Formula & Space group & Theory & R(450 nm) [%] & R(550 nm) [%] & R(633 nm) [%] & R(650 nm) [%] \\
\hline
Y3Ga3Si2 & Cmcm & r2SCAN & 50 & 51 & 51 & 52 \\
Al5 Au2 Sr1 & Immm, orthorhombic & r2SCAN & 64 & 59 & 55 & 55 \\
H1 Ni1 P1 Th1 & P4/nmm, tetragonal & r2SCAN & 43 & 53 & 60 & 60 \\
NbSiTe & P4/nmm & r2SCAN+rVV10 & 44 & 42 & 38 & 37 \\